DFT results

HfO2 [Pca21], In on Hf's site / r2SCAN with HSE06 band edges (remark: further charges may be stable) / zero-phonon line (ZPL) for electron capture at q = 0: 5.26 eV / relaxation energy E_rel (electron capture, initial charge 0): 1.10 eV / average phonon energy ⟨ħω⟩ for electron trapping at a defect of charge 0: 50 meV / lower-bound estimate of the Huang–Rhys parameter S for electron trapping in charge state 0: 22.0 / classical barrier for nonradiative electron capture in the 0 charge state: 3.91 eV / luminescence peak if a centre of charge 0 captures an electron radiatively: 4.16 eV
PtC8H12S4 [P-1] / r2SCAN+rVV10 / formation energy per atom: -0.12 eV/atom
Tl2PaU2S6 [C2/m] / r2SCAN+rVV10 / cell volume per atom: 29.0 Å³ per atom
KBeInI4 [P2_1/m] / r2SCAN+rVV10 / ⟨q_Bader⟩(K): 0.84 e / ⟨q_Bader⟩(Be): 1.62 e / ⟨q_Bader⟩(In): 0.69 e / ⟨q_Bader⟩(I): -0.79 e
FeScO3 [Pnma] / DFT-HSE06 / calculated energy band gap: 3.58 eV
SrZnOTe (10-10) surface [P6_3mc], atoms: as cut / HSE06, as a correction to r2SCAN+rVV10 / surface IP_HSE06: 4.74 eV / surface electron affinity χ calculated with HSE06: 1.68 eV
LaTaON2 (010) surface [Fmmm], outermost layer O, subsurface Ta2N2, from the bulk band edges / DFT-r2SCAN / surface ionisation energy: 5.25 eV
ZnTiF6 [Fm-3m] / DFT-HSE06 / calculated lowest direct band-gap energy E_dir: 6.747 eV
BaAu2O2 [I4_1/amd] / rSCAN / calculated energy band gap: 1.96 eV
CaScTaAu2 [I-4m2] / PET-MAD-S 1.6 (machine-learned potential) / bulk modulus B: 90 GPa
Ti2V4Si3C3 [C2/c] / DFT-r2SCAN / formation energy per atom: -0.69 eV/atom
Al2(CN2)3 [R-3c] / DFT-HSE06 / calculated minimum vertical gap between the valence and conduction bands: 4.21 eV
Tl6I5Br [C2/m] / r2SCAN+rVV10 / formation energy per atom: -0.74 eV/atom
SrPd2Bi2 [P2_1/m] / DFT-r2SCAN / bulk modulus B: 70 GPa
AuTaSe [Cc] / r2SCAN+rVV10 / calculated energy band gap: 0.00 eV
AgScSe2 [P2_12_12_1] / r2SCAN shifted to the HSE06 gap / refractive index along the a axis at 589 nm: 3.47 / refractive index at 589 nm for light polarized along b: 3.61 / refractive index at 589 nm for light polarized along c: 3.44
monoclinic InSe / r2SCAN+rVV10 / stiffness coefficient c11: 119 GPa / stiffness coefficient c12: 29.6 GPa / stiffness coefficient c13: 30.7 GPa / stiffness coefficient c22: 78.9 GPa / stiffness coefficient c23: 16.5 GPa / stiffness coefficient c33: 23.4 GPa
NiPaSn2S5 [Cmc2_1], Mössbauer signal from 119Sn nuclei / r2SCAN+rVV10 / average Mössbauer isomer shift (IS) referenced to CaSnO3 or SnO2: 3.58 mm/s
LaYInGa [P4mm] / DFT-r2SCAN / real relative permittivity (n² − k²) at 633 nm: -4.0 / imaginary part of the relative permittivity at 633 nm: 26
scheelite-type SrZnF4, at a temperature of 300 K / DFT-r2SCAN / κ_lat (a axis): 1.9 W m⁻¹ K⁻¹ / κ_L along b: 1.9 W m⁻¹ K⁻¹ / phonon thermal conductivity parallel to c: 1.7 W m⁻¹ K⁻¹
CuAl2S4 [Fd-3m] / DFT-r2SCAN / volumetric mass density: 3.36 g/cc / energy above the convex hull of competing phases: 47 meV atom⁻¹ / E_coh per atom: 4.23 eV/atom / total density of states (TDOS) at E_F: 0.53 per eV per atom
ordered RbIn2I0.5Cl0.5Br2 [Cmmm] / r2SCAN0 / cell volume per atom: 39.1 Å³ per atom
La6MgSi2 [Immm] / DFT-r2SCAN / La 5d projected DOS at the Fermi level (states/eV per La atom): 0.92 / La 4f projected DOS at the Fermi level (states/eV per La atom): 0.077 / Si 3p projected DOS at the Fermi level (states/eV per Si atom): 0.19
UNpZr2N4 [P2/m] / DFT-r2SCAN / magnitude of m_s(U) with SOC: 1.28 μB / magnitude of m_s(Np) with SOC: 2.74 μB / total spin moment (SOC included): 4.87 μB per formula unit
TiW(100) [Fd-3m] [bcc (100)]/YSi2(001) [I4_1/amd] junction / r2SCAN+rVV10 / ideal work of separation (W_sep): 4.06 J/m^2 / minimum distance across the interface d_min: 2.44 Å / interfacial contact potential: -0.59 eV
P63/mmc V2AlC(0001) on Pbca HfO2(011) / r2SCAN+rVV10 with HSE06 band edges (remark: this method failed a lab check: a barrier's change between two metals on one substrate) / n-type Schottky barrier height: 1.43 eV / p-type Schottky barrier height: 4.58 eV
Pt2AgZn [R-3m] / DFT-r2SCAN / main component V_zz of the EFG tensor at Ag: -5.21 ×10²¹ V/m² / Ag quadrupolar asymmetry parameter η_Q: 0.00 / main component V_zz of the EFG tensor at Zn: -7.79 ×10²¹ V/m² / Zn quadrupolar asymmetry parameter η_Q: 0.00 / magnitude of C_Q(Zn): 23.0 MHz / Zn NQR frequency ν_NQR (highest line): 6.89 MHz
CrF2 [P2_1/c] / r2SCAN + spin-orbit coupling / Cr orbital moment for magnetization along the b axis: -0.017 μB
Sr3P4 [Fdd2], P-site N, 16b site (0.09, 0.17, 0.99), under growth conditions most favorable to the defect / r2SCAN+rVV10 with HSE06 band edges / defect formation energy at the valence band maximum (q = +2): 1.20 eV / defect formation energy at the valence band maximum (q = +1): 1.27 eV / defect formation energy at the valence band maximum (q = 0): 1.73 eV
NaYS2 [R-3m] / r2SCAN shifted to the HSE06 gap / ordinary index n_o at 589 nm (E ⊥ c): 2.33 / refractive index at 589 nm for light polarized along c: 2.20
Sr3NiNb2O9 (0001) surface [P-3m1], outermost layer a half layer of Ni, subsurface SrO3, from the bulk band edges / r2SCAN+U / surface electron affinity χ: 1.54 eV
CdNiSnO4 [Imma] / r2SCAN+U / main component V_zz of the EFG tensor at Sn: -11.3 ×10²¹ V/m² / Sn quadrupolar asymmetry parameter η_Q: 0.74